AgNi3La2Sb4 (P-4m2) was studied in r2SCAN meta-GGA, where its La 5d partial density of states at the Fermi level per eV per La atom equals 0.30, its La 4f partial density of states at the Fermi level per eV per La atom equals 0.10, its Ni 3d partial density of states at the Fermi level per eV per Ni atom equals 0.47, its Ag 4d partial density of states at the Fermi level per eV per Ag atom equals 0.057, its Sb 5s partial density of states at the Fermi level per eV per Sb atom equals 0.024 and its Sb 5p partial density of states at the Fermi level per eV per Sb atom equals 0.25.

PdIr2La4 (C2/m) was studied in r2SCAN meta-GGA, where its La 5d partial density of states at the Fermi level per eV per La atom equals 0.87, its La 4f partial density of states at the Fermi level per eV per La atom equals 0.082, its Ir 5d partial density of states at the Fermi level per eV per Ir atom equals 0.17 and its Pd 4d partial density of states at the Fermi level per eV per Pd atom equals 0.12.

Within r2SCAN+rVV10, SnVTe4 (C2/m) is found to have a Sn 5s partial density of states at the Fermi level per eV per Sn atom of 0.018, a Sn 5p partial density of states at the Fermi level per eV per Sn atom of 0.069, a V 3d partial density of states at the Fermi level per eV per V atom of 0.66, a Te 5s partial density of states at the Fermi level per eV per Te atom of 0.008 and a Te 5p partial density of states at the Fermi level per eV per Te atom of 0.48.

Within r2SCAN meta-GGA, Au2NiSr6 (R-3) is found to have a Sr 4d partial density of states at the Fermi level per eV per Sr atom of 0.53, a Ni 3d partial density of states at the Fermi level per eV per Ni atom of 0.18 and an Au 5d partial density of states at the Fermi level per eV per Au atom of 0.021.

Within r2SCAN meta-GGA, GaCuPtHf (F-43m) is found to have a Hf 5d partial density of states at the Fermi level per eV per Hf atom of 0.56, a Pt 5d partial density of states at the Fermi level per eV per Pt atom of 0.18, a Cu 3d partial density of states at the Fermi level per eV per Cu atom of 0.12, a Ga 4s partial density of states at the Fermi level per eV per Ga atom of 0.013 and a Ga 4p partial density of states at the Fermi level per eV per Ga atom of 0.20.

Cu2MgSi2 (I4/mmm) was studied in r2SCAN meta-GGA, where its Cu 3d partial density of states at the Fermi level per eV per Cu atom equals 0.15 and its Si 3p partial density of states at the Fermi level per eV per Si atom equals 0.50.

Hg4SrF12 (Im-3) was studied in r2SCAN meta-GGA, where its Sr 4d partial density of states at the Fermi level per eV per Sr atom equals 0.006, its Hg 5d partial density of states at the Fermi level per eV per Hg atom equals 0.48 and its F 2p partial density of states at the Fermi level per eV per F atom equals 0.29.

Ru5Zr3Si2 (P4/mbm) was studied in r2SCAN meta-GGA, where its Zr 4d partial density of states at the Fermi level per eV per Zr atom equals 0.11, its Ru 4d partial density of states at the Fermi level per eV per Ru atom equals 0.22 and its Si 3p partial density of states at the Fermi level per eV per Si atom equals 0.080.

Within r2SCAN meta-GGA, AlV15 (Pm-3m) is found to have a V 3d partial density of states at the Fermi level per eV per V atom of 0.90 and an Al 3p partial density of states at the Fermi level per eV per Al atom of 0.37.

CuSr2IO6 (I4/m) was studied in r2SCAN meta-GGA, where its Sr 4d partial density of states at the Fermi level per eV per Sr atom equals 0.002, its Cu 3d partial density of states at the Fermi level per eV per Cu atom equals 0.61, its I 5p partial density of states at the Fermi level per eV per I atom equals 0.010 and its O 2p partial density of states at the Fermi level per eV per O atom equals 0.043.

Within r2SCAN meta-GGA, Sn2CuY3 (Pnma) is found to have an Y 4d partial density of states at the Fermi level per eV per Y atom of 0.84, a Cu 3d partial density of states at the Fermi level per eV per Cu atom of 0.091, a Sn 5s partial density of states at the Fermi level per eV per Sn atom of 0.008 and a Sn 5p partial density of states at the Fermi level per eV per Sn atom of 0.22.

Within r2SCAN meta-GGA, IrCa2C (P4/mmm) is found to have a Ca 3d partial density of states at the Fermi level per eV per Ca atom of 0.38, an Ir 5d partial density of states at the Fermi level per eV per Ir atom of 0.29 and a C 2p partial density of states at the Fermi level per eV per C atom of 0.21.

Within r2SCAN meta-GGA, Rh6SiB2 (Immm) is found to have a Rh 4d partial density of states at the Fermi level per eV per Rh atom of 1.15, a Si 3p partial density of states at the Fermi level per eV per Si atom of 0.099 and a B 2p partial density of states at the Fermi level per eV per B atom of 0.11.

WMn2Se4 (P1) was studied in r2SCAN meta-GGA, where its W 5d partial density of states at the Fermi level per eV per W atom equals 0.40, its Mn 3d partial density of states at the Fermi level per eV per Mn atom equals 0.30 and its Se 4p partial density of states at the Fermi level per eV per Se atom equals 0.16.

L12 Ni3Ge (Pm-3m) was studied in r2SCAN meta-GGA, where its Ni 3d partial density of states at the Fermi level per eV per Ni atom equals 0.68, its Ge 4s partial density of states at the Fermi level per eV per Ge atom equals 0.00 and its Ge 4p partial density of states at the Fermi level per eV per Ge atom equals 0.059.

Within r2SCAN meta-GGA, Ga5CoCa (P4/mmm) is found to have a Ca 3d partial density of states at the Fermi level per eV per Ca atom of 0.32, a Co 3d partial density of states at the Fermi level per eV per Co atom of 0.72, a Ga 4s partial density of states at the Fermi level per eV per Ga atom of 0.047 and a Ga 4p partial density of states at the Fermi level per eV per Ga atom of 0.23.

Within r2SCAN meta-GGA, Ca2Cu3AgP4 (P-4m2) is found to have a Ca 3d partial density of states at the Fermi level per eV per Ca atom of 0.15, a Cu 3d partial density of states at the Fermi level per eV per Cu atom of 0.21, an Ag 4d partial density of states at the Fermi level per eV per Ag atom of 0.15 and a P 3p partial density of states at the Fermi level per eV per P atom of 0.50.

Ag5PdMg2 (Pbam) was studied in r2SCAN meta-GGA, where its Pd 4d partial density of states at the Fermi level per eV per Pd atom equals 0.19 and its Ag 4d partial density of states at the Fermi level per eV per Ag atom equals 0.049.

Sr2ScZrO6 (P21/c) was studied in r2SCAN meta-GGA, where its Sr 4d partial density of states at the Fermi level per eV per Sr atom equals 0.071, its Sc 3d partial density of states at the Fermi level per eV per Sc atom equals 0.024, its Zr 4d partial density of states at the Fermi level per eV per Zr atom equals 0.020 and its O 2p partial density of states at the Fermi level per eV per O atom equals 0.98.

Pd3BaO4 (Pm-3n) was studied in r2SCAN meta-GGA, where its Ba 5d partial density of states at the Fermi level per eV per Ba atom equals 0.004, its Pd 4d partial density of states at the Fermi level per eV per Pd atom equals 0.30 and its O 2p partial density of states at the Fermi level per eV per O atom equals 0.060.

La8Ge5Te (I-4) was studied in r2SCAN meta-GGA, where its La 5d partial density of states at the Fermi level per eV per La atom equals 1.11, its La 4f partial density of states at the Fermi level per eV per La atom equals 0.090, its Ge 4s partial density of states at the Fermi level per eV per Ge atom equals 0.009, its Ge 4p partial density of states at the Fermi level per eV per Ge atom equals 0.14, its Te 5s partial density of states at the Fermi level per eV per Te atom equals 0.008 and its Te 5p partial density of states at the Fermi level per eV per Te atom equals 0.059.

Within r2SCAN+rVV10, BiPdBa (P63/mmc) is found to have a Ba 5d partial density of states at the Fermi level per eV per Ba atom of 0.42, a Pd 4d partial density of states at the Fermi level per eV per Pd atom of 0.67, a Bi 6s partial density of states at the Fermi level per eV per Bi atom of 0.020 and a Bi 6p partial density of states at the Fermi level per eV per Bi atom of 1.38.

Sn2CoHf6 (P-62m) was studied in r2SCAN meta-GGA, where its Hf 5d partial density of states at the Fermi level per eV per Hf atom equals 0.73, its Co 3d partial density of states at the Fermi level per eV per Co atom equals 0.63, its Sn 5s partial density of states at the Fermi level per eV per Sn atom equals 0.010 and its Sn 5p partial density of states at the Fermi level per eV per Sn atom equals 0.15.

In6Mg7 (R-3m) was studied in r2SCAN meta-GGA, where its In 5s partial density of states at the Fermi level per eV per In atom equals 0.12 and its In 5p partial density of states at the Fermi level per eV per In atom equals 0.49.